Calculated properties

Crystal, Space group, Method, Unit cell volume [Å³], Number of formula units Z
Ti2Ag3, C2/m, r²SCAN, 171.8, 2